Computed values

Crystal & Space group & Theory & EFG tensor eigenvalue V$_{zz}$ for In [×10²¹ V/m²] & EFG asymmetry parameter η at the In site & Magnitude of the In quadrupole coupling constant [MHz] & Highest ν$_{NQR}$(In) [MHz] \\
\hline
Ba$_8$Au$_3$In$_2$ & No. 65 & r²SCAN & 2.92 & 0.09 & 54.5 & 9.08 \\